Simulation summary

Fe$_2$Ni (I4/mmm)
functional: r2SCAN
volume of the conventional unit cell (6 atoms): 68.50 Å³
volume per atom: 11.42 Å³